First-principles data

r2SCAN meta-GGA gives a-Al-Ti-Hf-O (cation ratio Al:Ti:Hf = 61:24:15) (remark: a learned potential made the glass) a low-frequency dielectric constant of 16.875.

r2SCAN meta-GGA predicts that a-HZO (Hf:Zr = 89:11) (remark: a learned potential made the glass) has a low-frequency dielectric constant of 19.395.

r2SCAN meta-GGA gives a-Ta-Si-Ba-O (cation ratio Ta:Si:Ba = 72:17:11) (remark: a learned potential made the glass) a low-frequency dielectric constant of 13.988.

r2SCAN meta-GGA gives amorphous Si64La36 oxide (remark: a learned potential made the glass) a low-frequency dielectric constant of 10.159.

r2SCAN meta-GGA predicts that amorphous Nb59Ti41 oxide (remark: a learned potential made the glass) has a low-frequency dielectric constant of 27.196.

r2SCAN+rVV10 predicts that amorphous Ge16Te50S34 (remark: a learned potential made the glass; the alloy has partly unmixed) has an ε_s of 17.9.

r2SCAN meta-GGA gives a-Ge₂Se₃ (remark: a learned potential made the glass) a low-frequency dielectric constant of 13.001.

r2SCAN meta-GGA gives a-Sn-In-Ge-Si-O (cation ratio Sn:In:Ge:Si = 68:15:12:5) (remark: a learned potential made the glass) a low-frequency dielectric constant of 14.076.

r2SCAN meta-GGA predicts that amorphous Ge38Te34Se28 (remark: a learned potential made the glass) has a low-frequency dielectric constant of 16.883.

r2SCAN meta-GGA gives a-Al-Hf-Ta-O (cation ratio Al:Hf:Ta = 65:30:5) (remark: a learned potential made the glass) a low-frequency dielectric constant of 12.538.

r2SCAN meta-GGA predicts that amorphous B34Al25P25Si16 oxide (remark: a learned potential made the glass) has a low-frequency dielectric constant of 4.077.

r2SCAN meta-GGA predicts that a-Hf₁₃.₇Al₉.₉La₉.₅Y₈.₃O₃₈.₁N₂₀.₅ (remark: a learned potential made the glass) has a low-frequency dielectric constant of 20.102.

r2SCAN meta-GGA predicts that a-B₂₁.₃Si₁₈.₁O₄₅.₄N₁₅.₁ (remark: a learned potential made the glass) has a low-frequency dielectric constant of 4.27.

r2SCAN meta-GGA predicts that a-Se-Ge-Ga (40 at.% Ge and 11 at.% Ga, balance Se) (remark: a learned potential made the glass) has a low-frequency dielectric constant of 19.289.

r2SCAN meta-GGA gives amorphous Zr81Hf19 oxide (remark: a learned potential made the glass) a low-frequency dielectric constant of 23.116.

r2SCAN meta-GGA predicts that a-La-Hf-O (cation ratio La:Hf = 95:5) (remark: a learned potential made the glass) has a low-frequency dielectric constant of 29.281.